When MgRu6As4 [P-6m2] is calculated with r2SCAN, the spectral position of the reflectivity minimum is 480 nm and the reflectivity at the dip wavelength is 43 %.
We ran HSE06 on a (001)-oriented surface of AuAl [P4/nmm] (10.5 Å film) (remark: doubtful) and found that its workfunction is 4.16 eV.
We ran r2SCAN with HSE06's shift on a-ZnO-Al2O3-WO3-MgO (12.4 mol% Al2O3, 11.2 mol% WO3 and 5.6 mol% MgO, balance ZnO) (remark: a learned potential made the glass) and found that its optical constant n at 633 nm is 1.951.
When a (110)-oriented surface of Cs2RuCl6 [Fm-3m] (3.6 Å film) is calculated with HISS, the net magnetic moment μ is 0.22 μB per atom.
When KIr2Sb2 [I4/mmm] is calculated with r2SCAN+rVV10, the compression modulus is 51 GPa.
We ran r2SCAN on YMgCuAu [F-43m] and found that its reflectivity (450 nm) is 28 %, its reflectivity (550 nm) is 56 %, its reflectivity (633 nm) is 72 % and its reflectivity (650 nm) is 74 %.
We ran r2SCAN on NbV2Mo [P4/mmm] and found that its ρλ product along the least favorable axis is 10.2 ×10⁻¹⁶ Ω m².
When H_{i} in half-Heusler ScAuSn is calculated with a hydrogen-like model (on r2SCAN's band mass) (remark: a hydrogen-like estimate), the depth of the deepest CTL from the closest band edge is 0.03 eV and the acceptor ionization energy ΔEA from the valence band edge is 0.03 eV.
When neutral V_{Cu} in Pt2Cu2Al [R-3m] (35-atom cell, from the pure elements) is calculated with PET-OMat-S (machine-learned potential), the defect formation energy is 1.14 eV.
We ran HSE06 on BaTi5O11 [P2_1/c] and found that its calculated Eg is 4.29 eV.
We ran r2SCAN on Mg3Se2S [Immm] and found that its specific heat at constant volume at 298 K is 0.529 J g⁻¹ K⁻¹.
When TlPuF4 [P4/mmm] is calculated with r2SCAN, the distance to the convex hull is 35 meV/atom, the E_coh per atom is 4.86 eV per atom, the ρ is 8.16 g/cm3 and the formation energy per atom including spin-orbit coupling is -3.307 eV per atom.
We ran HSE06 with spin–orbit coupling on conduction electrons in C9H9Br2CuN2 [C2/m] (remark: The electrons are so heavy that they may hop rather than move in bands, which the calculation assumes) and found that its Seebeck coefficient (1e+18 cm⁻³ doping, 300 K) is -714 uV/K, its Seebeck coefficient (1e+19 cm⁻³ doping, 300 K) is -516 uV/K, its Seebeck coefficient (1e+20 cm⁻³ doping, 300 K) is -317 uV/K and its Seebeck coefficient (1e+21 cm⁻³ doping, 300 K) is -121 uV/K.
We ran r2SCAN on Au3Sb [Pmmn] and found that its Re εr at 633 nm wavelength is -19 and its ε2 at 633 nm is 20.
We ran r2SCAN+DMFT at 600 K, paramagnetic on PbCuF6 [P-1] and found that its highest DMFT-calculated instantaneous local moment along the quantization axis is 0.99 μB and its maximum persistent local magnetic moment along one axis in the paramagnetic state (DMFT) is 0.96 μB.
We ran r2SCAN+rVV10 shifted to the HSE06 gap on CsRu(NH3)6(ClO4)2Cl2 [R-3] and found that its refractive index for 589 nm light polarised normal to the c axis is 1.62 and its refractive index at 589 nm for light polarized along c is 1.61.
We ran PBEsol on AgSi2P3 [Imm2] and found that its wavenumber of the lowest-lying optical phonon at the Brillouin zone centre (negative if imaginary) is 49.34 1/cm, its average κL at 300 K is 12.35 W/(m·K) and its average lattice thermal conductivity of the isotopically pure crystal at 300 K is 12.47 W/(m·K).
We ran LDA on C8H8N18O8 [P-1] and found that its direction-averaged hole mass mh (harmonic mean) is 5.453 m₀.
When BaSrMgSe3 [Pnma] is calculated with r2SCAN+rVV10, the minimum magnesium–selenium bond distance d_min is 2.54 angstrom, the minimum strontium–selenium bond distance d_min is 3.07 angstrom and the minimum barium–selenium bond distance d_min is 3.28 angstrom.
We ran PET-OMat-S (machine-learned potential) on NbV3Au4 [I4/mmm] and found that its speed of sound (shear waves, polycrystal) is 2.009 km s⁻¹ and its ΘD (elastic) is 265.1 K.
We ran r2SCAN on Sc2Ni2Si3 [Cmcm] and found that its average volume per atom is 14.6 A^3/atom.
When Ba2GeSi [P2_1/m] is calculated with r2SCAN, the minimum germanium–silicon bond distance d_min is 2.57 angstrom and the minimum barium–silicon bond distance d_min is 3.42 angstrom.
We ran r2SCAN+U+rVV10 shifted to the HSE06 gap on CsVBr3 [P63/mmc] and found that its direct absorption edge (α = 1 μm⁻¹) is 4.31 eV, its calculated E_onset − Eg is 0.22 eV, its direct absorption edge (α = 10 μm⁻¹) is 5.23 eV, its direct contribution to the absorption coefficient at 589 nm is 0.00 per μm and its ideal solar conversion efficiency of a 0.5 micron thick PV cell without phonon-assisted absorption is 0.0 %.
When S_{Bi} in stibnite-type Bi2S3 (site 4c at 0.01 0.25 0.17, in the growth that favours it most) is calculated with r2SCAN+rVV10 with HSE06 band edges, the formation energy for EF in the middle of the band gap is 0.95 eV.